First-principles data

| Compound | Symmetry | Theory | Result |
|---|---|---|---|
| HgCd4Se5 | R3m | PET-MAD-S 1.6 (machine-learned potential) | Hill shear modulus 14.57 GPa; aggregate Young's modulus Y (VRH) 39.67 GPa; C11 71.51 GPa; C12 37.77 GPa; C13 33.61 GPa; C33 76.24 GPa |
| Ta₈O₁₃(SO₄)₈ | R-3 | r2SCAN | first-neighbor distance r(S–O) 1.41 Å; first-neighbor distance r(Ta–O) 1.88 Å; O–O nearest-neighbor distance 2.45 Å |